First-principles data

Q: What does r2SCAN give for Mg5Ge2Bi2 [Cmce]?
A: The average interband ε₂ between 800 and 2500 nm is 27.